{"formula": "Ba1 Cl2", "sg": "#141", "xc": "r2SCAN+rVV10", "net magnetization [μ_B/atom]": 0.0}
{"formula": "Co1 S1 Te1", "sg": "#31", "xc": "BEEF-vdW", "net magnetization [μ_B/atom]": 0.3}
{"formula": "Ca2 Mn1 O6 Sb1", "sg": "#2", "xc": "r2SCAN+U", "net magnetization [μ_B/atom]": 0.4}
{"formula": "Cd5 S4 Se1", "sg": "#160", "xc": "HSE06+D3", "net magnetization [μ_B/atom]": 0.0}
{"formula": "LiGe3AsTe5", "sg": "Cm", "xc": "optB86b-vdW", "net magnetization [μ_B/atom]": 0.0}
{"formula": "Fe2Ni7", "sg": "P-62m", "xc": "DFT-r2SCAN", "net magnetization [μ_B/atom]": 1.2}
{"formula": "Ga2 N3 Re1", "sg": "#26", "xc": "DFT-r2SCAN", "net magnetization [μ_B/atom]": 0.0}
{"formula": "PrSCl", "sg": "P4/nmm", "case": "+2.4% shear strain between [110] and [001]", "xc": "DFT-HSE06", "net magnetization [μ_B/atom]": 0.7}